Simulation summary

SnPbSTe [R3m] by PBEsol => unit cell volume (hexagonal axes, 12 atoms) 376.0 Å³, volume per atom 31.33 Å³
AlGaS2Te [Cc] by r²SCAN => unit-cell volume 516.0 Å³, number of formula units Z 4, volume per atom 25.80 Å³